{"formula": "BaCa2LaRu", "sg": "P4/mmm", "xc": "DFT-r2SCAN", "intensity reflection coefficient at 450 nm [%]": 52, "intensity reflection coefficient at 550 nm [%]": 53, "intensity reflection coefficient at 633 nm [%]": 53, "intensity reflection coefficient at 650 nm [%]": 52}
{"formula": "Ca8Pt2In", "sg": "C2/m", "xc": "DFT-r2SCAN", "L*": 81, "CIELAB a*": 0.00, "CIELAB b*": 7, "C*": 7}
{"formula": "AlInAs2(001) [P-4m2] [zincblende (100)] with a MgGeP2(001) [I-42d] overlayer", "xc": "r²SCAN+rVV10", "closest atomic contact across the interface [Å]": 2.39}
{"formula": "CaNb3O8", "sg": "Cm", "xc": "DFT-HSE06", "largest eigenvalue of the hole effective mass tensor [m₀]": 29, "valence-band density-of-states effective mass [m₀]": 5.5, "Nv at 300 K [cm^-3]": 3.2e+20}